When C₈H₆N₂O₂Te₄ (P1̄, no. 2) (-1.5% (010) biaxial strain) is calculated with r2SCAN+D3(BJ), the lattice constant a is 4.179 Å, the lattice constant b is 6.889 Å, the lattice constant c is 11.37 Å, the density is 3.558 g/cm³, the mean distance to the nearest neighbour is 1.364 Å and the shortest distance from Te to its first shell of neighbours is 2.039 Å.